Calculated properties

r2SCAN meta-GGA gives Sr2YAgTe4 in No. 10 a mean bond length between the Te site and its 6 nearest neighbours of 3.220 Å.